First-principles data

With r2SCAN with HSE06 band edges, we obtain for N on O's site in Mg3Al14O24 [Cm] (site 2a at 0.92 0 0.3) an emission FWHM at 300 K for electron capture in charge state 0 of 0.86 eV.
With DD-RSH-CAM, we obtain for antisite Al on the Y sublattice (Al_{Y}) in YAl3N4 [Cm] an emission FWHM at 300 K for electron capture in charge state +1 of 0.66 eV.
Calculations on a Mn-on-Mg substitution (Mn_{Mg}) in Mg3WO6 [R-3] with r2SCAN with HSE06 band edges (remark: further charges may be stable) yield an emission FWHM at 300 K for electron capture in charge state +2 of 0.75 eV.
Calculations on a Nb-on-Al substitution (Nb_{Al}) in alpha-Al2O3 with HSE06 yield a luminescence band width at 300 K for capture of a hole by the defect with charge 0 of 0.78 eV.
Calculations on O vacancy in SrNb2V2O11 [Cm] (site 4b at 0.47 0.26 0.74) with r2SCAN with HSE06 band edges (remark: further charges may be stable; By its imaginary polar vibration the perfect crystal would distort at 0 K, and these numbers are for the undistorted form) yield a luminescence band width at 300 K for capture of a hole by the defect with charge +1 of 0.76 eV.
Calculations on a Si-on-N substitution (Si_{N}) in LiBeN [P21/c] with r2SCAN with HSE06 band edges yield a luminescence band width at 300 K for capture of a hole by the defect with charge -1 of 0.57 eV.
Calculations on Mn on Mg's site in La2MgTiO6 [P21/c] with r2SCAN with HSE06 band edges (remark: further charges may be stable) yield a luminescence band width at 300 K for capture of a hole by the defect with charge +1 of 0.72 eV.
With r2SCAN with HSE06 band edges, we obtain for a Cl-on-O substitution (Cl_{O}) in xenotime-type ScAsO4 a luminescence band width at 300 K for capture of a hole by the defect with charge -1 of 0.71 eV.
Calculations on antisite Se on the Cd sublattice (Se_{Cd}) in Cd2ZnSe3 [Imm2] with r2SCAN+rVV10 with HSE06 band edges yield an emission FWHM at 300 K for electron capture in charge state +1 of 0.37 eV.
With r2SCAN with HSE06 band edges, we obtain for a Li self-interstitial (Li_{i}) in Li8Ta2O9 [P-1] (remark: further charges may be stable) a luminescence band width at 300 K for capture of a hole by the defect with charge 0 of 0.73 eV.
With DD-RSH-CAM, we obtain for O vacancy in Y3ScO6 [R-3] (site 18f at 0.03 0.21 0.4) (remark: further charges may be stable) a luminescence band width at 300 K for capture of a hole by the defect with charge +1 of 0.63 eV.
With r2SCAN with HSE06 band edges, we obtain for a Nb-on-Ti substitution (Nb_{Ti}) in ZrTiO4 [P2/c] (remark: further charges may be stable) a luminescence band width at 300 K for capture of a hole by the defect with charge 0 of 0.56 eV.
Calculations on a Na-on-Ca substitution (Na_{Ca}) in fluorite CaF2 with r2SCAN with HSE06 band edges (remark: further charges may be stable) yield an emission FWHM at 300 K for electron capture in charge state 0 of 1.05 eV.
With r2SCAN with HSE06 band edges, we obtain for a H vacancy (V_{H}) in Na2Mg2NiH6 [Pnma] (Wyckoff position 8d at (0.22, 0.48, 0.87)) an emission FWHM at 300 K for electron capture in charge state +1 of 0.52 eV.
With r2SCAN+rVV10 with HSE06 band edges, we obtain for Ag on As's site in Rb2AgAs3Se6 [P21/c] (site 4e at 0.28 0.09 0.65) a luminescence band width at 300 K for capture of a hole by the defect with charge -2 of 0.26 eV.
Calculations on interstitial Li in Ti2O(PO4)2 [P-1] with r2SCAN with HSE06 band edges (remark: further charges may be stable) yield a luminescence band width at 300 K for capture of a hole by the defect with charge 0 of 0.76 eV.
Calculations on F on Te's site in ZnAlSbTe [R3m] with r2SCAN+rVV10 with HSE06 band edges yield a luminescence band width at 300 K for capture of a hole by the defect with charge -3 of 0.27 eV.
With r2SCAN+rVV10 with HSE06 band edges, we obtain for a F-on-Te substitution (F_{Te}) in CdZnTe2 [I-42d] an emission FWHM at 300 K for electron capture in charge state 0 of 0.43 eV.
With DD-RSH-CAM, we obtain for an O vacancy (V_{O}) in N-Nb2O5 (4i position, fractional coordinates 0.3, 0, 0.78) (remark: further charges may be stable; By its imaginary polar vibration the perfect crystal would distort at 0 K, and these numbers are for the undistorted form) a luminescence band width at 300 K for capture of a hole by the defect with charge +1 of 0.78 eV.
With r2SCAN+rVV10 with HSE06 band edges, we obtain for an O vacancy (V_{O}) in downeyite (SeO2) (Wyckoff position 8h (0.06, 0.83, 0)) (remark: further charges may be stable; The perfect crystal gains by a distortion that a defect or a carrier set off in another calculation, so it is probably unstable at 0 K, and these numbers are for the undistorted form) an emission FWHM at 300 K for electron capture in charge state +1 of 0.59 eV.
Calculations on antisite In on the N sublattice (In_{N}) in Mg2InPN4 [Pmn21] (on the 4b lattice site at 0.21, 0.82, 0.1) with r2SCAN with HSE06 band edges (remark: further charges may be stable) yield an emission FWHM at 300 K for electron capture in charge state +3 of 0.47 eV.
With DD-RSH-CAM, we obtain for Sc on Si's site in Si2ON2 [Cmc21] (remark: further charges may be stable) an emission FWHM at 300 K for electron capture in charge state 0 of 0.83 eV.
With r2SCAN with HSE06 band edges, we obtain for a Ta vacancy (V_{Ta}) in Li5TaO5 [C2/m] (remark: further charges may be stable) a luminescence band width at 300 K for capture of a hole by the defect with charge -3 of 0.66 eV.
Calculations on Zn vacancy in Zn4O(AsO4)2 [P21/c] (site 4e at 0.29 0.74 0.96) with r2SCAN with HSE06 band edges yield an emission FWHM at 300 K for electron capture in charge state -1 of 0.51 eV.
With r2SCAN with HSE06 band edges, we obtain for a Li-on-Zn substitution (Li_{Zn}) in ZnPdF6 [R-3] (remark: further charges may be stable) an emission FWHM at 300 K for electron capture in charge state 0 of 0.49 eV.
Calculations on H in an interstitial position (H_{i}) in WMoSe4 [Cmm2] with r2SCAN+rVV10 with HSE06 band edges (remark: further charges may be stable) yield a luminescence band width at 300 K for capture of a hole by the defect with charge 0 of 0.22 eV.
Calculations on a F-on-O substitution (F_{O}) in monoclinic ZrO2 (4e site (0.43, 0.17, 0.66)) with DD-RSH-CAM (remark: further charges may be stable) yield a luminescence band width at 300 K for capture of a hole by the defect with charge 0 of 0.64 eV.
With r2SCAN with HSE06 band edges, we obtain for a Cl-on-O substitution (Cl_{O}) in SrCa(CO3)2 [Pmc21] (on the 2b lattice site at 0.5, 0.15, 0.88) (remark: further charges may be stable) a luminescence band width at 300 K for capture of a hole by the defect with charge 0 of 1.08 eV.
Calculations on a La-on-Si substitution (La_{Si}) in zinc-blende SiC with HSE06 yield a luminescence band width at 300 K for capture of a hole by the defect with charge -1 of 0.44 eV.
With r2SCAN with HSE06 band edges, we obtain for S on F's site in tetragonal YOF [P4/nmm] an emission FWHM at 300 K for electron capture in charge state 0 of 0.68 eV.
With DD-RSH-CAM, we obtain for Rh on Ti's site in rutile TiO2 [P42/mnm] (remark: further charges may be stable) an emission FWHM at 300 K for electron capture in charge state 0 of 0.63 eV.
With r2SCAN+rVV10 with HSE06 band edges, we obtain for Sr vacancy in Sr3AlAs3 [Cmce] (site 8f at 0 0.17 0.15) (remark: further charges may be stable) an emission FWHM at 300 K for electron capture in charge state -1 of 0.30 eV.